formula; space group; method; result
Ni5Rh6Zn; Immm, orthorhombic; r2SCAN; total moment μ_tot 9.60 μB per formula unit
Ta8BiTe; I4mm, tetragonal; r²SCAN+rVV10; total spin moment 0.00 μB per formula unit